{"compound": "LiNaOS", "space_group": "No. 156", "method": "PBEsol", "unit-cell volume [Å³]": 131.3, "number of formula units Z": 2}